Calculated properties

NiO6PuSr in C2/c by r2SCAN+U → √⟨u_a²⟩ of Sr at 298 K 0.096 Å, r.m.s. amplitude of vibration of strontium parallel to the b axis at 298 K 0.097 Å, u_rms,∥c(Sr, 298 K) 0.077 Å, √⟨u_a²⟩ of Ni at 298 K 0.075 Å, r.m.s. amplitude of vibration of nickel parallel to the b axis at 298 K 0.067 Å, u_rms,∥c(Ni, 298 K) 0.091 Å
W2C(101) (Pbcn)/K2SnCl6(111) (Fm-3m) by r2SCAN+rVV10 → smallest cross-interface atomic separation 2.45 Å, dipole-induced potential shift at the interface 0.21 eV
chalcopyrite GaLiTe2, electron transport by HSE06 + SOC → thermopower at 900 K for a doping level of 1e+18 cm⁻³ -738 μV/K, thermopower at 900 K for a doping level of 1e+19 cm⁻³ -540 μV/K, thermopower at 900 K for a doping level of 1e+20 cm⁻³ -344 μV/K, thermopower at 900 K for a doping level of 1e+21 cm⁻³ -161 μV/K
Al2Se3 in Cc, self-localized hole by r2SCAN+rVV10 → polaron binding energy 0.07 eV, level energy relative to the VBM (E − E_VBM) 0.41 eV, structural distortion energy ΔE_dist 0.34 eV
Hf5In3 in P4/mmm by DFT-r2SCAN → optical dielectric constant (real part, 633 nm) 6.2, ε″(633 nm) 24
Ca3Ga2P4 in C2/c, holes in the valence band by HSE06 + SOC → thermopower at 900 K for a doping level of 1e+18 cm⁻³ 528 μV/K, thermopower at 900 K for a doping level of 1e+19 cm⁻³ 333 μV/K, thermopower at 900 K for a doping level of 1e+20 cm⁻³ 160 μV/K
KAgO(101) (I4/mmm)/Si2N2O(100) (Cmc21) by r2SCAN+rVV10 → smallest cross-interface atomic separation 1.58 Å
TlInGa2I4 in P2/m by r2SCAN+rVV10 → formation energy from the elements -0.42 eV per atom
Co2FeNi2Pt in Cm by EAM (force field) → cell volume per atom 11.4 Å^3/atom
C28H22Cl2CuN6O2S2 in P-1 by r2SCAN+rVV10 → electric field gradient (EFG) Vzz at copper nuclei -4.54 ×10²¹ V/m², EFG asymmetry parameter η at the Cu site 0.22, size of the Cu NMR quadrupolar coupling CQ 24.2 MHz, Cu NQR frequency ν_NQR (highest line) 12.2 MHz, electric field gradient (EFG) Vzz at oxygen nuclei -8.41 ×10²¹ V/m², EFG asymmetry parameter η at the O site 0.95
CrRh3 in Pm-3m by DFT-r2SCAN → rms vibrational amplitude of chromium along a single axis at T = 0 K 0.041 Å, rms vibrational amplitude of rhodium along a single axis at T = 0 K 0.032 Å
Cd2Cl7Cs2K in I4/mmm by r2SCAN + SOC → r2SCAN gap with SOC 3.20 eV
Co2MgP2 in I4/mmm by DFT-r2SCAN → formation energy from the elements -0.58 eV per atom
LaMoO6SrTi in Pc by r2SCAN+U → theoretical density 6.11 g/cc, energy relative to the most stable decomposition products 3 meV atom⁻¹
CuGe4Y2 in P-1, temperature: melting, phases: both by ab initio molecular dynamics (r2SCAN, at a learned potential's melting point) → solid-phase volume Vs at the calculated Tm (AIMD) 20.88 Å^3/atom
LiNSnSr in I4mm by DFT-r2SCAN → mean Bader atomic volume of lithium 3.8 Å³, mean Bader atomic volume of strontium 18.3 Å³, mean Bader atomic volume of tin 37.9 Å³, mean Bader atomic volume of nitrogen 19.6 Å³
CaHgO2 in R-3m, (01-12) facet by r2SCAN+rVV10 → surface energy per unit area 0.61 J m-2
BaF2(111) (Fm-3m)/NbN(100) (Fm-3m) by r2SCAN+rVV10 (remark: an idealized interface; this method failed its lab check) → frozen-ion A/C of the interface 1.0 m²/F, ΔEOT (frozen ions) 0.3 Å
GaMgPtTi in F-43m by DFT-r2SCAN → interband imaginary permittivity ε″ at 3 eV 15, interband imaginary permittivity ε″ at 5 eV 12
Ta2VS6 in Cm by r2SCAN+rVV10 → effective electron mass in the a direction 2.3 m_0, electron effective mass along b 6.2 m_0
Cu3O14V4Zn in P1 by DFT-r2SCAN → elastic constant C45 -9.3 GPa, elastic constant C46 1.7 GPa, elastic constant C56 3.5 GPa
Ni5Pd6Cu in Immm by DFT-r2SCAN → mean Bader atomic volume of nickel 10.9 Å³, mean Bader atomic volume of palladium 15.1 Å³, mean Bader atomic volume of copper 10.9 Å³
Se3TeVW in P3m1 by r2SCAN+D3(BJ) (remark: without LO-TO splitting) → highest Γ-point phonon frequency 351 cm-1
BiCoO6Ru in P312, Mössbauer hyperfine parameters of 99Ru by DFT-r2SCAN → Ru IS vs. Ru metal 0.12 mm/s, quadrupolar coupling constant at the Ru nucleus 0.23 mm/s, electric field gradient (EFG) Vzz at ruthenium nuclei 2.92 ×10²¹ V/m², EFG asymmetry parameter η at the Ru site 0.00